DFT results

Within r2SCAN, Cu6ZnIn (Pmm2) is found to have an interband ε2 (3 eV) of 6.2 and an interband ε2 (5 eV) of 6.2.